First-principles data

With r2SCAN+SOC, we obtain for PbGe [F-43m] a volume of the conventional unit cell (Z = 4) of 257.8 Å³ and a volume per atom of 32.23 Å³.

With LDA, we obtain for CdInAlO4 [R3m] a volume of the conventional unit cell (hexagonal axes, Z = 3) of 252.0 Å³.